## L12 Fe$_{3}$Pt(111) surface (space group Pm-3m)
the study of a molecule's splitting in DFT (r²SCAN, on a path from the gas that only a learned potential relaxed) results
remark: on (111)
r2SCAN activation energy for H$_{2}$S dissociation from the gas phase: 0.00 eV